Calculated properties

r2SCAN run on Gd3Lu13O24 [No. 5], 155Gd nuclear gamma resonance (NGR) spectrum finished: average isomer shift relative to the SmPd3 source = 0.47 mm/s
r2SCAN run on Ba3Gd4O9 [R32], 155Gd Mössbauer spectrum finished: average isomer shift relative to the SmPd3 source = 0.44 mm/s